DFT results

formula & symmetry & experiment & functional & result \\
\hline
monoclinic C$_{15}$H$_{14}$AuCl$_2$NS$_2$ & C2/c & - & r2SCAN+rVV10 & hull distance 177 meV per atom; atomisation energy per atom 4.80 eV atom⁻¹; ρ$_{calc}$ 2.29 g/cm^3; formation energy per atom including spin-orbit coupling -0.070 eV atom⁻¹ \\
trigonal Ta$_3$SeCl$_7$ & P3m1 & - & r2SCAN+rVV10 & hull distance 0.0 meV per atom; atomisation energy per atom 4.88 eV atom⁻¹; ρ$_{calc}$ 5.75 g/cm^3; formation energy per atom including spin-orbit coupling -1.521 eV atom⁻¹ \\
orthorhombic PdCoLiO$_4$ & Imma & - & r2SCAN+U & hull distance 0.0 meV per atom; ρ$_{calc}$ 5.62 g/cm^3 \\
orthorhombic magnesium zirconate & Pnma & - & DFT-r2SCAN & hull distance 131 meV per atom; atomisation energy per atom 6.49 eV atom⁻¹; ρ$_{calc}$ 4.74 g/cm^3 \\
orthorhombic Co$_6$OF$_{11}$ & Amm2 & - & r2SCAN+U & hull distance 27 meV per atom; ρ$_{calc}$ 4.66 g/cm^3 \\
triclinic C$_{14}$H$_{26}$N$_4$O$_{10}$ & P-1 & - & r2SCAN+rVV10 & hull distance 107 meV per atom; atomisation energy per atom 4.57 eV atom⁻¹; ρ$_{calc}$ 1.55 g/cm^3 \\
monoclinic AuAgC$_4$S$_4$O$_{12}$F$_{12}$ & C2/c & - & r2SCAN+rVV10 & hull distance 193 meV per atom; atomisation energy per atom 4.15 eV atom⁻¹; ρ$_{calc}$ 3.42 g/cm^3; formation energy per atom including spin-orbit coupling -1.363 eV atom⁻¹ \\
triclinic C$_2$H$_{24}$Co$_2$N$_{22}$O$_8$ & P-1 & - & r2SCAN+rVV10 & hull distance 255 meV per atom; atomisation energy per atom 3.92 eV atom⁻¹; ρ$_{calc}$ 2.06 g/cm^3 \\
rhombohedral MgNaHSe & R-3m & - & DFT-r2SCAN & hull distance 29 meV per atom; atomisation energy per atom 2.84 eV atom⁻¹; ρ$_{calc}$ 2.56 g/cm^3 \\
CaV2O6 & C2/m & - & DFT-r2SCAN & hull distance 0.0 meV per atom; atomisation energy per atom 5.98 eV atom⁻¹; ρ$_{calc}$ 3.10 g/cm^3 \\
orthorhombic Pb$_3$O$_5$S & Cmc2$_1$ & - & r2SCAN+rVV10 & hull distance 59 meV per atom; atomisation energy per atom 4.34 eV atom⁻¹; ρ$_{calc}$ 7.87 g/cm^3; formation energy per atom including spin-orbit coupling -1.292 eV atom⁻¹ \\
schafarzikite-type MgSb$_2$O$_4$ & - & density 5.09 g/cm³ & DFT-r2SCAN & hull distance 0.0 meV per atom; atomisation energy per atom 4.51 eV atom⁻¹; ρ$_{calc}$ 5.11 g/cm^3; formation energy per atom including spin-orbit coupling -1.901 eV atom⁻¹ \\